Calculated properties

PET-OMat-S (machine-learned potential) run on KCaSb in P4/nmm finished: ΔEf = -0.8 eV atom⁻¹
r2SCAN with HSE06 band edges run on zinc-blende BeS in F-43m, Cu on Be's site (remark: further charges may be stable) finished: unpaired-spin count for q = 0 = 1, unpaired-spin count for q = -1 = 0.00
r2SCAN run on BaLaAu2 in P2_1/m finished: average QTAIM charge of Ba = 1.18 e, average QTAIM charge of La = 1.48 e, average QTAIM charge of Au = -1.33 e
r2SCAN+D3(BJ) run on MoTaO4 in P2/m finished: mean nearest-neighbour (NN) distance of molybdenum for a coordination number of 6 = 2.125 Å
r2SCAN run on Sc2Au3In5 in Cmc21 finished: bare plasma frequency ωpl = 3.07 eV, Fermi-surface rms average of vF = 4.93 ×10⁵ m/s, bulk resistivity × electron mean free path = 26.7 ×10⁻¹⁶ Ω m², lowest Drude plasma frequency = 2.04 eV, largest principal plasma frequency = 4.19 eV, best-axis ρλ = 14.2 ×10⁻¹⁶ Ω m²
r2SCAN run on SrZn11 in I4_1/amd finished: Tc with μ* = 0.10 = 0.00 K, Tc with μ* = 0.16 = 0.00 K
r2SCAN+rVV10 with HSE06 band edges run on NaI(100) [Fm-3m] on top of Na4OI2(001) [I4/mmm] finished: valence-band edge of the film above that of the substrate = -0.726 eV, conduction-band edge of the film above that of the substrate = 0.0182 eV
r2SCAN with HSE06 band edges run on AgInS2 in R-3m finished: p-type Fermi-level pinning energy relative to the valence band maximum = 0.37 eV, n-type doping limit below the CBM = 0.02 eV
r2SCAN+U+rVV10 run on NH4FeCl4 in I4_1/a finished: ΔEf = -0.8 eV atom⁻¹
r2SCAN run on Cs2KCuF6 in Fm-3m finished: ΔEf = -2.6 eV atom⁻¹
r2SCAN+rVV10 run on C9H6Cl3NO in P2_1/c finished: N 2p orbital occupancy per atom = 3.2, DOS-weighted average of E − E_VBM over occupied N 2p states = -5.86 eV, Cl 3p orbital occupancy per atom = 5.1, DOS-weighted average of E − E_VBM over occupied Cl 3p states = -2.88 eV
r2SCAN with HSE06 band edges run on Ga4AsP3 in P-43m, P interstitial (P_i), at the chemical potential limit most favorable to the defect finished: defect formation energy at the valence band maximum (q = +3) = 3.61 eV, defect formation energy at the valence band maximum (q = +2) = 3.33 eV, defect formation energy at the valence band maximum (q = +1) = 2.96 eV, defect formation energy at the valence band maximum (q = 0) = 3.59 eV, defect formation energy at the valence band maximum (q = -1) = 4.61 eV